Calculated properties

Within r2SCAN+rVV10, RbTlNpSe$_3$ (space group P2$_1$/m) is found to have a heat of formation of -1.33 eV atom⁻¹.

Within r2SCAN+rVV10, RhIrCl6 (space group C2) is found to have a heat of formation of -0.85 eV atom⁻¹.